Computed values

When Zr2NbIn [P4/mmm] is calculated with r2SCAN, the volume is 21.3 Å³/atom.

We ran r2SCAN on Hf3NbC2As2 [No. 156] and found that its imaginary part of the interband dielectric function at 0.5 eV is 45, its imaginary part of the interband dielectric function at 0.75 eV is 21, its imaginary part of the interband dielectric function at 1 eV is 23, its imaginary part of the interband dielectric function at 1.25 eV is 23, its imaginary part of the interband dielectric function at 1.5 eV is 22 and its imaginary part of the interband dielectric function at 2 eV is 17.

When PuHI [No. 129] is calculated with r2SCAN+rVV10, the theoretical band gap E_g is 0.00 eV.

When AgInHfS4 [No. 74] is calculated with r2SCAN + spin-orbit coupling (remark: The undoped crystal's own electrons and holes change the coefficient by 10 μV/K or more up to 10¹⁸ per cm³ at 900 K, and the second set's often at heavier doping and lower temperature too. Those values hang on the gap, and on giving electrons and holes the same relaxation time. r2SCAN usually makes a gap too narrow. HSE06 gives these bands a gap of 1.55 eV), the Seebeck coefficient at zero doping and T = 600 K is -325 uV/K and the Seebeck coefficient at zero doping and T = 900 K is -225 uV/K.

When RuNbO4 [C2/m] (no spin) is calculated with r2SCAN, the ΔE_f is -2.03 eV per atom.

We ran HSE06 + spin-orbit coupling on hole carriers in SrMg2N2 [No. 164] and found that its Seebeck coefficient at 300 K and a carrier concentration of 1e+18 cm⁻³ is 665 uV/K, its Seebeck coefficient at 300 K and a carrier concentration of 1e+19 cm⁻³ is 468 uV/K, its Seebeck coefficient at 300 K and a carrier concentration of 1e+20 cm⁻³ is 276 uV/K and its Seebeck coefficient at 300 K and a carrier concentration of 1e+21 cm⁻³ is 111 uV/K.

We ran PBEsol on Hf2S [P63/mmc] (+1.5% shear strain between [0001] and [11-20]) and found that its density of states within about 0.2 eV of the Fermi energy is 0.457 states/eV per atom, its E_strain is 1.403 meV atom⁻¹ and its shear stress is 1.579 GPa.

We ran HSE06 on Ba2FePdO6 [No. 225] and found that its theoretical direct gap E_g^dir is 0.17 eV.